Calculated properties

Calculations on rhombohedral platinum sulfide (Pt$_3$S$_4$) (No. 166) with Ziman's formula (on r2SCAN's electron-phonon coupling, with PBEsol's spin-orbit correction) yield a rise of the phonon-limited resistivity with temperature at 300 K in r2SCAN, with any correction for spin-orbit coupling of 0.371 % per K.